DFT results

According to r²SCAN, Hf4Al3C6 in P63/mmc has a λ at the reflectance dip of 660 nm and a R<sub>min</sub> at the reflectivity dip of 24 %.
At the r²SCAN level, Ni3GaAl2 in P4/mmm shows a λ at the reflectance dip of 610 nm and a R<sub>min</sub> at the reflectivity dip of 32 %.
At the r²SCAN level, MgCoGa<sub>3</sub> in Pnma, No. 62 shows a λ at the reflectance dip of 620 nm and a R<sub>min</sub> at the reflectivity dip of 54 %.
At the r²SCAN level, AlTi<sub>3</sub>N<sub>4</sub> in Pm-3m, No. 221 shows a λ at the reflectance dip of 460 nm and a R<sub>min</sub> at the reflectivity dip of 13 %.
At the r²SCAN level, Sc3Ir2Au in P4/mmm shows a λ at the reflectance dip of 410 nm and a R<sub>min</sub> at the reflectivity dip of 31 %.
According to r²SCAN, Nb<sub>2</sub>PdPt<sub>6</sub> in C2/m, No. 12 has a λ at the reflectance dip of 550 nm and a R<sub>min</sub> at the reflectivity dip of 58 %.
At the r²SCAN level, ZrTa<sub>2</sub>C<sub>3</sub> in Immm, No. 71 shows a λ at the reflectance dip of 490 nm and a R<sub>min</sub> at the reflectivity dip of 25 %.
According to r²SCAN, ScHf4N4 in I4/m has a λ at the reflectance dip of 740 nm and a R<sub>min</sub> at the reflectivity dip of 58 %.
According to r²SCAN, CaAuGa<sub>2</sub> in Cmcm, No. 63 has a λ at the reflectance dip of 690 nm and a R<sub>min</sub> at the reflectivity dip of 54 %.
According to r²SCAN, CaRh2GaSn in P4/nmm has a λ at the reflectance dip of 650 nm and a R<sub>min</sub> at the reflectivity dip of 54 %.
At the r²SCAN level, LaMgPt2 in R-3m shows a λ at the reflectance dip of 500 nm and a R<sub>min</sub> at the reflectivity dip of 44 %.
According to r²SCAN, vasilite (Pd<sub>16</sub>S<sub>7</sub>) has a λ at the reflectance dip of 400 nm and a R<sub>min</sub> at the reflectivity dip of 36 %.
According to r2SCAN+rVV10, BaRuInP in P4/nmm, No. 129 has a λ at the reflectance dip of 390 nm and a R<sub>min</sub> at the reflectivity dip of 34 %.
According to r2SCAN+rVV10, RuI<sub>2</sub>Cl in Amm2, No. 38 has a λ at the reflectance dip of 610 nm and a R<sub>min</sub> at the reflectivity dip of 28 %.
According to r²SCAN, Nb<sub>4</sub>NiInC<sub>2</sub> in P-6m2, No. 187 has a λ at the reflectance dip of 550 nm and a R<sub>min</sub> at the reflectivity dip of 50 %.
At the r²SCAN level, SrY<sub>2</sub>Ge<sub>2</sub> in P4/mbm, No. 127 shows a λ at the reflectance dip of 520 nm and a R<sub>min</sub> at the reflectivity dip of 44 %.
At the r²SCAN level, CuAmOTe in P4/nmm, No. 129 shows a λ at the reflectance dip of 740 nm and a R<sub>min</sub> at the reflectivity dip of 15 %.
At the r²SCAN level, Sc5RhIr4 in P4/mmm shows a λ at the reflectance dip of 410 nm and a R<sub>min</sub> at the reflectivity dip of 27 %.
According to r2SCAN+U, K<sub>2</sub>CuCoF<sub>6</sub> in P4/mmm, No. 123 has a λ at the reflectance dip of 700 nm and a R<sub>min</sub> at the reflectivity dip of 3 %.
At the r²SCAN level, Cu3Al in Pnma shows a λ at the reflectance dip of 460 nm and a R<sub>min</sub> at the reflectivity dip of 40 %.
At the r²SCAN level, BaMgAg2In in I-4m2 shows a λ at the reflectance dip of 450 nm and a R<sub>min</sub> at the reflectivity dip of 54 %.
According to r²SCAN, Sr<sub>3</sub>CaRh in C2/m, No. 12 has a λ at the reflectance dip of 520 nm and a R<sub>min</sub> at the reflectivity dip of 45 %.
According to r²SCAN, TiCuAuIn in F-43m, No. 216 has a λ at the reflectance dip of 510 nm and a R<sub>min</sub> at the reflectivity dip of 38 %.
According to r²SCAN, RbPtSi in Cmce, No. 64 has a λ at the reflectance dip of 430 nm and a R<sub>min</sub> at the reflectivity dip of 34 %.